formula; symmetry; theory; result
monoclinic SrSnV2O8; C2/c; r²SCAN; "C11 85.5 GPa; C12 49.1 GPa; C13 28.4 GPa; C22 165 GPa; C23 52.0 GPa; C33 102 GPa"
Ba2Au3GaAl4; P-4m2; r²SCAN; "C11 118 GPa; C12 35.7 GPa; C13 56.8 GPa; C33 93.7 GPa; C44 33.3 GPa; C66 20.1 GPa"
Y2MgCo2; C2/c; r²SCAN; C46 0.7 GPa
monoclinic FeNF2; C2/m; r2SCAN+U+rVV10; "C44 29.5 GPa; C55 1.0 GPa; C66 2.8 GPa; C15 0.3 GPa; C25 -0.7 GPa; C35 -1.7 GPa"
orthorhombic Ti3Ir2CuGaAl2; Amm2; r²SCAN; "C44 92.4 GPa; C55 102 GPa; C66 104 GPa"
triclinic Pd13Si2; P-1; r²SCAN; "C45 10.7 GPa; C46 11.8 GPa; C56 -4.4 GPa"
VCrFe; P4/nmm; r²SCAN; "C11 283 GPa; C12 55.8 GPa; C13 55.7 GPa; C33 291 GPa; C44 90.7 GPa; C66 98.9 GPa"
monoclinic YNbO4; P2/c; r²SCAN; C46 -2.3 GPa
monoclinic MnZn5; Cm; r²SCAN; C46 -4.3 GPa
SrLaZnRuO6; Pc; r2SCAN and HSE06; C46 -2.5 GPa
CaAu4ZnGa2; R-3m; r²SCAN; "C11 140 GPa; C12 86.1 GPa; C13 57.6 GPa; C33 76.8 GPa; C44 6.2 GPa; C14 -2.6 GPa"
tetragonal Hf2MoRu; P4/mmm; r²SCAN; "C11 306 GPa; C12 145 GPa; C13 119 GPa; C33 310 GPa; C44 79.8 GPa; C66 73.4 GPa"
Ti8GeSb2; C2/m; r²SCAN; "C44 79.8 GPa; C55 56.4 GPa; C66 38.3 GPa; C15 10.3 GPa; C25 18.7 GPa; C35 -14.1 GPa"
Nb2CuSb3; P-4m2; r²SCAN; "C11 200 GPa; C12 97.5 GPa; C13 81.2 GPa; C33 237 GPa; C44 82.0 GPa; C66 120 GPa"
orthorhombic La2Zn5Al3; Ibam; r²SCAN; "C11 122 GPa; C12 56.8 GPa; C13 55.6 GPa; C22 133 GPa; C23 43.0 GPa; C33 133 GPa"
orthorhombic V12Ga3Sn; Pmmm; r²SCAN; "C44 50.9 GPa; C55 51.1 GPa; C66 54.4 GPa"